Ge3As4 in No. 215 was studied in r²SCAN, where its cell volume equals 163.1 Å³ and its number of atoms in the cell equals 7.

ZnSiO3 in No. 62 was studied in PBE, where its unit cell volume (Z = 4) equals 172.1 Å³.

Mo2Si in No. 140 was studied in PET-MAD-S 1.6 (machine-learned potential), where its unit cell volume (12 atoms) equals 172.2 Å³.

CO2 in No. 136 was studied in SevenNet-0+D3(BJ) (machine-learned potential) (remark: doubtful: it relaxed to a cell whose proportions differ from the given one's by over 8%), where its cell volume equals 86.35 Å³ and its number of atoms in the cell equals 6.

CaLaPdZn2 in Imm2 was studied in r²SCAN+SOC, where its unit-cell volume (Z = 2) equals 224.4 Å³.

CdAl4N4Te in No. 160 was studied in HSE06, where its cell volume V (hexagonal axes) equals 433.3 Å³ and its number of formula units Z equals 3.

Within BEEF-vdW, LaAgIn2Al in No. 119 is found to have a unit cell volume (Z = 2) of 250.9 Å³ and a volume per atom of 25.09 Å³.

Within r²SCAN, RbBaTl4 in No. 191 is found to have a cell volume V of 226.1 Å³, a number of atoms in the cell of 6 and a volume per atom of 37.69 Å³.

ZrTaCSn in P-3m1 was studied in r²SCAN+D3(BJ), where its cell volume V (8 atoms) equals 132.7 Å³.

K3VSe4 in No. 161 was studied in PBE, where its cell volume V (hexagonal axes, 48 atoms) equals 1557 Å³.

GeSi3O8 in No. 71 was studied in SevenNet-l3i5 (machine-learned potential), where its unit cell volume equals 201.6 Å³ and its number of formula units Z equals 2.

Within r²SCAN0, LiFeBr4 in No. 82 is found to have a volume of the unit cell of 383.0 Å³ and a number of atoms in the cell of 12.